Simulation summary

Crystal & Symmetry & Case & Functional & Mean relative phonon linewidth at 300 K (BTE, r2SCAN, one element's mass changed) [%] & Share of κ_lat due to interband phonon tunnelling at 300 K (r2SCAN, Boltzmann equation, mass substitution on one element) [%] & Four-phonon scattering fraction for heat-carrying modes at 300 K from the Boltzmann transport equation with r2SCAN and an altered atomic mass for one element [%] & Phonon mean free path at 50% cumulative lattice thermal conductivity at 300 K (BTE, r2SCAN, one element's mass changed) [nm] \\
\hline
HgWN2 & P63/mmc & temperature: 300, grain: 50, mass of: Hg, mass: 112.4 & Boltzmann equation in r2SCAN, with Hg's mass set to 112.4 & 0.40 & 0.25 & 11.7 & 125.7 \\